Calculated properties

* SnSSe [Pm]: rev-vdW-DF2 volume of the unit cell (12 atoms) 297.2 Å³
* Cu₅Ag₄O₁₀ [C2/m]: r²SCAN volume of the unit cell (Z = 2) 455.6 Å³
* LiNiBe4 [F-43m]: r²SCAN volume of the unit cell 211.7 Å³, number of formula units Z 4, volume per atom 8.820 Å³
* PdNiBeO₄ [Imma]: r2SCAN+U volume of the unit cell (28 atoms) 260.7 Å³, volume per atom 9.310 Å³
* TaB₂ (tantalum diboride) [R3̄m]: DFT-LDA volume of the unit cell (hexagonal axes, Z = 3) 90.56 Å³
* Zr₄Hf₂CsAs₃Te₆ [C2/m]: GGA-PBEsol volume of the unit cell (Z = 2) 989.4 Å³
* RbIn2TiCl6 [R3]: PET-OMat-S (machine-learned potential) volume of the unit cell (hexagonal axes, 30 atoms) 990.6 Å³, volume per atom 33.02 Å³
* OsMgO₄ [Pnc2]: MACE-MPA-0 (machine-learned potential) volume of the unit cell 132.0 Å³, number of atoms in the cell 12, volume per atom 11.00 Å³
* Al₅Au₂Mn₉ [P4mm]: r²SCAN volume of the unit cell (16 atoms) 229.4 Å³, volume per atom 14.34 Å³
* Pd2AuZn [Cmmm]: r²SCAN volume of the unit cell 120.4 Å³, number of formula units Z 2
* LiMgNbO4 [P4122]: r²SCAN volume of the unit cell (28 atoms) 312.2 Å³
* GeSiC₂ [P6̄m2]: rev-vdW-DF2 volume of the unit cell 60.25 Å³, number of formula units Z 1, volume per atom 15.06 Å³
* WRb₃CsSeO₆ [P3]: DFT-LDA volume of the unit cell 264.4 Å³, number of atoms in the cell 12
* Bi2Ni2O5 [C2/m]: r2SCAN+U+rVV10 volume of the unit cell 490.3 Å³, number of formula units Z 4
* Ag₃K₂BH₄ [P3]: r²SCAN volume of the unit cell (10 atoms) 194.0 Å³, volume per atom 19.40 Å³
* AgGaSe₂ (AGSe) [P4̄m2]: r2SCAN+rVV10 volume of the unit cell 97.72 Å³, number of atoms in the cell 4
* AlGaIn₂Se₆ [Cm]: MACE-MPA-0 (machine-learned potential) volume of the unit cell 508.5 Å³, number of atoms in the cell 20, volume per atom 25.42 Å³
* ScPtGe3As9 [Pm]: r2SCAN+rVV10 volume of the unit cell (14 atoms) 316.4 Å³
* Cu₂NdGe₂ [I4/mmm]: r²SCAN volume of the unit cell (10 atoms) 174.4 Å³, volume per atom 17.44 Å³
* cryolite-type potassium hexafluoroyttrate [P2₁/c]: r2SCAN0 volume of the unit cell 366.6 Å³, number of formula units Z 2, volume per atom 18.33 Å³
* YLuPAsO8 [I-4m2]: r2SCAN+D3(BJ) volume of the unit cell (Z = 2) 292.2 Å³, volume per atom 12.17 Å³
* C₃H₁₀Cl₂N₂Pd [Pbcm]: r2SCAN+rVV10 volume of the unit cell (Z = 4) 721.4 Å³
* PdY₈S₃ [P6₃mc]: r2SCAN+rVV10 volume of the unit cell 644.2 Å³, number of atoms in the cell 24, volume per atom 26.84 Å³
* Zn₅Cd₂MgTe₈ [P3m1]: GGA-PBE volume of the unit cell 504.7 Å³, number of formula units Z 1